DFT results

[r2SCAN] Ca2NiIn2 in C2/m: reflectance at a wavelength of 450 nm = 57 %, reflectance at a wavelength of 550 nm = 61 %, reflectance at a wavelength of 633 nm = 63 %, reflectance at a wavelength of 650 nm = 63 %
[r²SCAN+rVV10] niobium(IV) sulfide (NbS2) in R-3m, no. 166: reflectance at a wavelength of 450 nm = 20 %, reflectance at a wavelength of 550 nm = 36 %, reflectance at a wavelength of 633 nm = 44 %, reflectance at a wavelength of 650 nm = 46 %